Calculated properties

[HSE06+SOC] orthorhombic KCuZrS3 (Cmcm, no. 63), hole-type charge carriers: thermopower at 600 K for a doping level of 1e+18 cm⁻³ = 590 μV/K, thermopower at 600 K for a doping level of 1e+19 cm⁻³ = 392 μV/K, thermopower at 600 K for a doping level of 1e+20 cm⁻³ = 199 μV/K, thermopower at 600 K for a doping level of 1e+21 cm⁻³ = 65 μV/K
[r2SCAN+SOC] monoclinic zirconium titanate (P2/c, no. 13), electrons in the conduction band: thermopower at 600 K for a doping level of 1e+18 cm⁻³ = -781 μV/K, thermopower at 600 K for a doping level of 1e+19 cm⁻³ = -583 μV/K, thermopower at 600 K for a doping level of 1e+20 cm⁻³ = -385 μV/K, thermopower at 600 K for a doping level of 1e+21 cm⁻³ = -197 μV/K
[HSE06+SOC] orthorhombic sodium tellurate (Pbcn, no. 60), electrons in the conduction band: thermopower at 600 K for a doping level of 1e+18 cm⁻³ = -503 μV/K, thermopower at 600 K for a doping level of 1e+19 cm⁻³ = -307 μV/K, thermopower at 600 K for a doping level of 1e+20 cm⁻³ = -133 μV/K
[HSE06+SOC] rhombohedral TlLuS2 (R-3m, no. 166), hole-type charge carriers: thermopower at 600 K for a doping level of 1e+18 cm⁻³ = 468 μV/K, thermopower at 600 K for a doping level of 1e+19 cm⁻³ = 273 μV/K, thermopower at 600 K for a doping level of 1e+20 cm⁻³ = 108 μV/K
[r2SCAN+SOC] baddeleyite-type tantalum oxynitride, electrons in the conduction band: thermopower at 600 K for a doping level of 1e+18 cm⁻³ = -596 μV/K, thermopower at 600 K for a doping level of 1e+19 cm⁻³ = -399 μV/K, thermopower at 600 K for a doping level of 1e+20 cm⁻³ = -216 μV/K, thermopower at 600 K for a doping level of 1e+21 cm⁻³ = -107 μV/K
[r2SCAN+SOC] monoclinic InMoO4F (C2/m, no. 12), electrons in the conduction band: thermopower at 600 K for a doping level of 1e+18 cm⁻³ = -752 μV/K, thermopower at 600 K for a doping level of 1e+19 cm⁻³ = -554 μV/K, thermopower at 600 K for a doping level of 1e+20 cm⁻³ = -355 μV/K, thermopower at 600 K for a doping level of 1e+21 cm⁻³ = -158 μV/K
[r2SCAN+SOC] cubic Mg3HgTe4 (P-43m, no. 215), electrons in the conduction band: thermopower at 600 K for a doping level of 1e+18 cm⁻³ = -420 μV/K, thermopower at 600 K for a doping level of 1e+19 cm⁻³ = -231 μV/K, thermopower at 600 K for a doping level of 1e+20 cm⁻³ = -85 μV/K
[HSE06+SOC] triclinic Bi4MgO8 (P-1, no. 2), electrons in the conduction band: thermopower at 600 K for a doping level of 1e+18 cm⁻³ = -616 μV/K, thermopower at 600 K for a doping level of 1e+19 cm⁻³ = -418 μV/K, thermopower at 600 K for a doping level of 1e+20 cm⁻³ = -225 μV/K, thermopower at 600 K for a doping level of 1e+21 cm⁻³ = -73 μV/K
[r2SCAN+SOC] trigonal ZrSeS (P3m1, no. 156), hole-type charge carriers (remark: The undoped crystal's own electrons and holes change the coefficient by 10 μV/K or more up to 10¹⁹ per cm³ at 900 K, and the second set's often at heavier doping and lower temperature too. Those values hang on the gap, and on giving electrons and holes the same relaxation time. r2SCAN usually makes a gap too narrow. HSE06 gives these bands a gap of 1.19 eV): thermopower at 600 K for a doping level of 1e+18 cm⁻³ = 607 μV/K, thermopower at 600 K for a doping level of 1e+19 cm⁻³ = 414 μV/K, thermopower at 600 K for a doping level of 1e+20 cm⁻³ = 229 μV/K, thermopower at 600 K for a doping level of 1e+21 cm⁻³ = 84 μV/K
[HSE06+SOC] Sb4Se3 (R-3m), electrons: thermopower at 600 K for a doping level of 1e+18 cm⁻³ = 35 μV/K, thermopower at 600 K for a doping level of 1e+19 cm⁻³ = 36 μV/K, thermopower at 600 K for a doping level of 1e+20 cm⁻³ = 32 μV/K, thermopower at 600 K for a doping level of 1e+21 cm⁻³ = -63 μV/K
[HSE06+SOC] tetragonal BaSr3Bi2O (I4mm, no. 107), electrons in the conduction band: thermopower at 600 K for a doping level of 1e+18 cm⁻³ = -413 μV/K, thermopower at 600 K for a doping level of 1e+19 cm⁻³ = -224 μV/K, thermopower at 600 K for a doping level of 1e+20 cm⁻³ = -86 μV/K
[r2SCAN+SOC] HfGeTe (P4/nmm), holes (remark: The undoped crystal's own electrons and holes change the coefficient by 10 μV/K or more up to 10²¹ per cm³ at 300 K, up to 10²¹ at 600 K and up to 10²¹ at 900 K, and the second set's often at heavier doping and lower temperature too. Those values, of which some even have their sign reversed, hang on the overlap, and on giving electrons and holes the same relaxation time. r2SCAN can close a real gap. HSE06 gives these bands no gap): thermopower at 600 K for a doping level of 1e+18 cm⁻³ = -5 μV/K, thermopower at 600 K for a doping level of 1e+19 cm⁻³ = -5 μV/K
[HSE06+SOC] orthorhombic CuInZrSe2S (Cmcm, no. 63), electrons in the conduction band: thermopower at 600 K for a doping level of 1e+18 cm⁻³ = -651 μV/K, thermopower at 600 K for a doping level of 1e+19 cm⁻³ = -455 μV/K, thermopower at 600 K for a doping level of 1e+20 cm⁻³ = -264 μV/K, thermopower at 600 K for a doping level of 1e+21 cm⁻³ = -80 μV/K
[r2SCAN+SOC] orthorhombic SrCa(CO3)2 (Pmc21, no. 26), electrons in the conduction band: thermopower at 600 K for a doping level of 1e+18 cm⁻³ = -630 μV/K, thermopower at 600 K for a doping level of 1e+19 cm⁻³ = -432 μV/K, thermopower at 600 K for a doping level of 1e+20 cm⁻³ = -244 μV/K, thermopower at 600 K for a doping level of 1e+21 cm⁻³ = -102 μV/K
[r2SCAN+SOC] monoclinic calcium nitride (C2/m, no. 12), electrons in the conduction band: thermopower at 600 K for a doping level of 1e+18 cm⁻³ = -440 μV/K, thermopower at 600 K for a doping level of 1e+19 cm⁻³ = -247 μV/K, thermopower at 600 K for a doping level of 1e+20 cm⁻³ = -97 μV/K, thermopower at 600 K for a doping level of 1e+21 cm⁻³ = -69 μV/K
[r2SCAN+SOC] tetragonal Ca4Sb2S (I-42d, no. 122), electrons in the conduction band (remark: The undoped crystal's own electrons and holes change the coefficient by 10 μV/K or more up to 10¹⁸ per cm³ at 900 K, and the second set's often at heavier doping and lower temperature too. Those values hang on the gap, and on giving electrons and holes the same relaxation time. r2SCAN usually makes a gap too narrow. HSE06 gives these bands a gap of 1.60 eV): thermopower at 600 K for a doping level of 1e+18 cm⁻³ = -730 μV/K, thermopower at 600 K for a doping level of 1e+19 cm⁻³ = -532 μV/K, thermopower at 600 K for a doping level of 1e+20 cm⁻³ = -339 μV/K, thermopower at 600 K for a doping level of 1e+21 cm⁻³ = -167 μV/K
[HSE06+SOC] rhombohedral SrHgO2 (R-3m, no. 166), hole-type charge carriers: thermopower at 600 K for a doping level of 1e+18 cm⁻³ = 738 μV/K, thermopower at 600 K for a doping level of 1e+19 cm⁻³ = 540 μV/K, thermopower at 600 K for a doping level of 1e+20 cm⁻³ = 349 μV/K, thermopower at 600 K for a doping level of 1e+21 cm⁻³ = 191 μV/K
[r2SCAN+SOC] rhombohedral ZnTi(SO4)3 (R3c, no. 161), electrons in the conduction band (remark: The electrons are so heavy that they may hop rather than move in bands, which the calculation assumes): thermopower at 600 K for a doping level of 1e+18 cm⁻³ = -780 μV/K, thermopower at 600 K for a doping level of 1e+19 cm⁻³ = -582 μV/K, thermopower at 600 K for a doping level of 1e+20 cm⁻³ = -383 μV/K, thermopower at 600 K for a doping level of 1e+21 cm⁻³ = -183 μV/K
[r2SCAN+SOC] trigonal BaSn2 (P-3m1, no. 164), hole-type charge carriers (remark: The undoped crystal's own electrons and holes change the coefficient by 10 μV/K or more up to 10¹⁹ per cm³ at 300 K, up to 10²⁰ at 600 K and up to 10²⁰ at 900 K, and the second set's often at heavier doping and lower temperature too. Those values, of which some even have their sign reversed, hang on the overlap, and on giving electrons and holes the same relaxation time. r2SCAN can close a real gap. HSE06 gives these bands no gap): thermopower at 600 K for a doping level of 1e+18 cm⁻³ = 20 μV/K, thermopower at 600 K for a doping level of 1e+19 cm⁻³ = 33 μV/K, thermopower at 600 K for a doping level of 1e+20 cm⁻³ = 78 μV/K
[HSE06+SOC] defect chalcopyrite CdAl2Se4 (I-4), electrons: thermopower at 600 K for a doping level of 1e+18 cm⁻³ = -388 μV/K, thermopower at 600 K for a doping level of 1e+19 cm⁻³ = -200 μV/K, thermopower at 600 K for a doping level of 1e+20 cm⁻³ = -65 μV/K
[HSE06+SOC] trigonal PbBAsO5 (P31, no. 144), hole-type charge carriers: thermopower at 600 K for a doping level of 1e+18 cm⁻³ = 745 μV/K, thermopower at 600 K for a doping level of 1e+19 cm⁻³ = 547 μV/K, thermopower at 600 K for a doping level of 1e+20 cm⁻³ = 348 μV/K, thermopower at 600 K for a doping level of 1e+21 cm⁻³ = 152 μV/K
[r2SCAN+SOC] orthorhombic antiperovskite Ca3GeO (Pnma, no. 62), hole-type charge carriers (remark: The undoped crystal's own electrons and holes change the coefficient by 10 μV/K or more up to 10¹⁸ per cm³ at 600 K and up to 10¹⁹ at 900 K, and the second set's often at heavier doping and lower temperature too. Those values hang on the gap, and on giving electrons and holes the same relaxation time. r2SCAN usually makes a gap too narrow. HSE06 gives these bands a gap of 0.65 eV): thermopower at 600 K for a doping level of 1e+18 cm⁻³ = 346 μV/K, thermopower at 600 K for a doping level of 1e+19 cm⁻³ = 277 μV/K, thermopower at 600 K for a doping level of 1e+20 cm⁻³ = 134 μV/K, thermopower at 600 K for a doping level of 1e+21 cm⁻³ = 51 μV/K
[HSE06+SOC] Ba3GeO4 (Pmn21), holes: thermopower at 600 K for a doping level of 1e+18 cm⁻³ = 656 μV/K, thermopower at 600 K for a doping level of 1e+19 cm⁻³ = 458 μV/K, thermopower at 600 K for a doping level of 1e+20 cm⁻³ = 266 μV/K, thermopower at 600 K for a doping level of 1e+21 cm⁻³ = 114 μV/K
[HSE06+SOC] tetragonal La2Ag2O2TeSe (P4mm, no. 99), electrons in the conduction band: thermopower at 600 K for a doping level of 1e+18 cm⁻³ = -429 μV/K, thermopower at 600 K for a doping level of 1e+19 cm⁻³ = -237 μV/K, thermopower at 600 K for a doping level of 1e+20 cm⁻³ = -86 μV/K
[HSE06+SOC] InCl (Cmcm), holes: thermopower at 600 K for a doping level of 1e+18 cm⁻³ = 540 μV/K, thermopower at 600 K for a doping level of 1e+19 cm⁻³ = 343 μV/K, thermopower at 600 K for a doping level of 1e+20 cm⁻³ = 156 μV/K, thermopower at 600 K for a doping level of 1e+21 cm⁻³ = 26 μV/K
[r2SCAN+SOC] orthorhombic Ga4SnO7 (Pmn21, no. 31), electrons in the conduction band: thermopower at 600 K for a doping level of 1e+18 cm⁻³ = -557 μV/K, thermopower at 600 K for a doping level of 1e+19 cm⁻³ = -360 μV/K, thermopower at 600 K for a doping level of 1e+20 cm⁻³ = -175 μV/K, thermopower at 600 K for a doping level of 1e+21 cm⁻³ = -57 μV/K
[HSE06] Ho2Be2SiO7 (P-421m), electrons: thermopower at 600 K for a doping level of 1e+18 cm⁻³ = -506 μV/K, thermopower at 600 K for a doping level of 1e+19 cm⁻³ = -311 μV/K, thermopower at 600 K for a doping level of 1e+20 cm⁻³ = -134 μV/K
[r2SCAN+SOC] monoclinic silver bismuth tungstate (C2/m, no. 12), hole-type charge carriers (remark: The holes are so heavy that they may hop rather than move in bands, which the calculation assumes): thermopower at 600 K for a doping level of 1e+18 cm⁻³ = 772 μV/K, thermopower at 600 K for a doping level of 1e+19 cm⁻³ = 574 μV/K, thermopower at 600 K for a doping level of 1e+20 cm⁻³ = 376 μV/K, thermopower at 600 K for a doping level of 1e+21 cm⁻³ = 177 μV/K
[HSE06+SOC] CsSbF6 (R-3), holes (remark: The holes are so heavy that they may hop rather than move in bands, which the calculation assumes): thermopower at 600 K for a doping level of 1e+18 cm⁻³ = 901 μV/K, thermopower at 600 K for a doping level of 1e+19 cm⁻³ = 703 μV/K, thermopower at 600 K for a doping level of 1e+20 cm⁻³ = 505 μV/K, thermopower at 600 K for a doping level of 1e+21 cm⁻³ = 306 μV/K
[r2SCAN+SOC] monoclinic Ba6PtS5 (C2/m, no. 12), electrons in the conduction band: thermopower at 600 K for a doping level of 1e+18 cm⁻³ = -743 μV/K, thermopower at 600 K for a doping level of 1e+19 cm⁻³ = -545 μV/K, thermopower at 600 K for a doping level of 1e+20 cm⁻³ = -346 μV/K, thermopower at 600 K for a doping level of 1e+21 cm⁻³ = -142 μV/K
[r2SCAN+SOC] trigonal BiAlTeO6 (P-31c, no. 163), electrons in the conduction band: thermopower at 600 K for a doping level of 1e+18 cm⁻³ = -516 μV/K, thermopower at 600 K for a doping level of 1e+19 cm⁻³ = -322 μV/K, thermopower at 600 K for a doping level of 1e+20 cm⁻³ = -162 μV/K, thermopower at 600 K for a doping level of 1e+21 cm⁻³ = -82 μV/K
[HSE06+SOC] orthorhombic BaY2ZnO5 (Pnma, no. 62), hole-type charge carriers: thermopower at 600 K for a doping level of 1e+18 cm⁻³ = 673 μV/K, thermopower at 600 K for a doping level of 1e+19 cm⁻³ = 475 μV/K, thermopower at 600 K for a doping level of 1e+20 cm⁻³ = 280 μV/K, thermopower at 600 K for a doping level of 1e+21 cm⁻³ = 98 μV/K